{"formula": "Ba2Si", "sg": "Pnma, #62", "xc": "DFT (r2SCAN)", "magnetic moment [μB per formula unit]": 0.00}
{"formula": "OsBeSi", "sg": "I4mm", "xc": "DFT-PBE", "net moment [μB/formula unit]": 0.00}
{"formula": "CoNi5Ga", "sg": "Cm, #8", "xc": "DFT (r2SCAN)", "remark": "the magnetic order is undecided", "net moment [μB/formula unit]": 4.30}
{"formula": "Rh2GeSb", "sg": "P21/c, #14", "xc": "DFT (r2SCAN)", "total magnetic moment [μB/formula unit]": 0.00}
{"formula": "Cs2MnTe2", "sg": "Ibam, #72", "xc": "DFT-PBE", "net moment [μB/formula unit]": 0.00}
{"formula": "Zr2P3Te", "sg": "P4mm, #99", "xc": "DFT (r2SCAN)", "magnetic moment [μB/formula unit]": 0.00}
{"formula": "MnGeN2", "sg": "I-42d, #122", "xc": "DFT (r2SCAN)", "magnetic moment per formula unit [μB]": 0.00}
{"formula": "CaC2O4", "sg": "Pmna, #53", "xc": "DFT (r2SCAN)", "magnetic moment [μB/formula unit]": 0.00}
{"formula": "ScAu2In", "sg": "Fm-3m, #225", "xc": "DFT-PBEsol", "total spin moment per formula unit [μB]": 0.00}
{"formula": "WCo2Al", "sg": "Fm-3m", "xc": "DFT-PBE", "magnetic moment per formula unit [μB]": 2.07}
{"formula": "FeCoSi2", "sg": "P21, #4", "xc": "DFT-PBEsol", "net magnetic moment [μB/formula unit]": 1.0}
{"formula": "SrFeO4", "sg": "I41/a, #88", "xc": "DFT (r2SCAN)", "total spin moment [μB/formula unit]": 0.00}
{"formula": "BiRuLa2O6", "sg": "R3, #146", "xc": "vdW-DF-C09", "remark": "doubtful: it relaxed to a cell whose proportions differ from the given one's by over 8%; another spin order may be lower", "magnetic moment [μB per formula unit]": 1.0}
{"formula": "CaThTa2O8", "sg": "C2, #5", "xc": "DFT-PBEsol", "magnetic moment per formula unit [μB]": 0.00}
{"formula": "Cr3GeC", "sg": "Cmcm, #63", "xc": "DFT-PBEsol", "magnetic moment [μB/formula unit]": 0.00}
{"formula": "CuTiF6", "sg": "P-31c, #163", "xc": "DFT (r2SCAN)", "remark": "another spin order may be lower", "net magnetic moment [μB per formula unit]": 1.00}
{"formula": "Zr4RuRh", "sg": "I422", "xc": "DFT (r2SCAN)", "magnetic moment [μB/formula unit]": 0.00}
{"formula": "ZnH(OH)", "sg": "P213", "xc": "DFT (r2SCAN)", "net moment per formula unit [μB]": 0.00}
{"formula": "C14 Laves phase NbFe2", "sg": "P63/mmc", "xc": "PBE+D3", "total spin moment per formula unit [μB]": 0.40}
{"formula": "Ti3Mn", "sg": "Fm-3m, #225", "xc": "DFT (r2SCAN)", "total spin moment per formula unit [μB]": 1.27}
{"formula": "Fe3CoNi2", "sg": "P4/mmm, #123", "xc": "DFT (LDA)", "remark": "another spin order may be lower", "magnetic moment [μB/formula unit]": 8.89}
{"formula": "Y2CrN3", "sg": "Immm, #71", "xc": "DFT-PBEsol", "total magnetic moment [μB/formula unit]": 0.00}
{"formula": "Ni2Pd6Sb", "sg": "C2/m, #12", "xc": "DFT (r2SCAN)", "remark": "the magnetic order is undecided", "total spin moment [μB/formula unit]": 0.00}
{"formula": "MgHfZn2", "sg": "Fm-3m, #225", "xc": "DFT (r2SCAN)", "magnetic moment [μB per formula unit]": 0.00}